Computed values

Crystal; Symmetry; Functional; Result
monoclinic Cu-Au compound Cu3Au2; C2/m, monoclinic; r²SCAN; "average Bader charge of Cu 0.28 e; average Bader charge of Au -0.42 e"
cubic Mg-Au compound MgAu7; Fm-3m, cubic; r²SCAN; "average Bader charge of Mg 1.63 e; average Bader charge of Au -0.23 e"
tetragonal Nd-Co-In compound NdCoIn5; P4/mmm, tetragonal; r²SCAN; "average Bader charge of Nd 1.23 e; average Bader charge of Co -0.48 e; average Bader charge of In -0.15 e"
cubic yttrium aluminum antimonide (Y4AlSb); F-43m, cubic; r²SCAN; "average Bader charge of Y 1.07 e; average Bader charge of Al -2.10 e; average Bader charge of Sb -2.13 e"
tetragonal lithium strontium hafnium fluoride (Li2SrHfF8); I-4, tetragonal; r²SCAN; "average Bader charge of Li 0.92 e; average Bader charge of Sr 1.73 e; average Bader charge of Hf 2.94 e; average Bader charge of F -0.81 e"
monoclinic La-Au-Al compound La3Au3Al; C2/m, monoclinic; r²SCAN; "average Bader charge of La 1.45 e; average Bader charge of Au -1.80 e; average Bader charge of Al 1.04 e"
Sc4Mg3Rh; P4/mmm; r²SCAN; "average Bader charge of Sc 1.07 e; average Bader charge of Mg -0.57 e; average Bader charge of Rh -2.57 e"
monoclinic ordered Rb0.5Na0.5RuO4; P2/c, monoclinic; r²SCAN; "average Bader charge of Rb 0.92 e; average Bader charge of Na 0.91 e; average Bader charge of Ru 2.26 e; average Bader charge of O -0.79 e"
C7H12Cl2O; P-1; r²SCAN+rVV10; "average Bader charge of C 0.17 e; average Bader charge of H 0.04 e; average Bader charge of O -1.22 e; average Bader charge of Cl -0.26 e"
CuCoCr4S8; F-43m; r²SCAN; "average Bader charge of Cu 0.63 e; average Bader charge of Co 0.95 e; average Bader charge of Cr 1.40 e; average Bader charge of S -0.90 e"
tetragonal niobium rhodium arsenide (Nb4Rh5As5); I-4, tetragonal; r²SCAN; "average Bader charge of Nb 1.45 e; average Bader charge of Rh -0.72 e; average Bader charge of As -0.44 e"
monoclinic zirconium vanadium oxide (ZrVO4); P2_1/c, monoclinic; r²SCAN+U; "average Bader charge of Zr 2.71 e; average Bader charge of V 2.25 e; average Bader charge of O -1.24 e"
AuCu3-type LuPt3; -; r²SCAN; "average Bader charge of Lu 1.76 e; average Bader charge of Pt -0.59 e"
C10H13N5O4; P21; r²SCAN+rVV10; "average Bader charge of C 0.78 e; average Bader charge of H 0.26 e; average Bader charge of O -1.17 e; average Bader charge of N -1.31 e"
LiCeUSe4; Imma; r²SCAN+rVV10; "average Bader charge of Li 0.90 e; average Bader charge of Ce 1.82 e; average Bader charge of U 2.00 e; average Bader charge of Se -1.18 e"
monoclinic zirconium tantalum sulfide (ZrTaS4); P2/m, monoclinic; r²SCAN+rVV10; "average Bader charge of Zr 2.08 e; average Bader charge of Ta 2.05 e; average Bader charge of S -1.03 e"